| compound | space group | case | method | result |
|---|---|---|---|---|
| HfZrO4 | Cmmm | C on Zr's site | DD-RSH-CAM | transition level above valence band (+4/+1) 1.63 eV; transition level below conduction band (+4/+1) 4.83 eV; transition level above valence band (+1/0) 1.81 eV; transition level below conduction band (+1/0) 4.65 eV; transition level above valence band (0/-2) 5.31 eV; transition level below conduction band (0/-2) 1.14 eV |
| Al4Au4Mg5 | I4/m | - | DFT-r2SCAN | mean Bader charge (Mg) 1.56 e; mean Bader charge (Au) -3.09 e; mean Bader charge (Al) 1.13 e |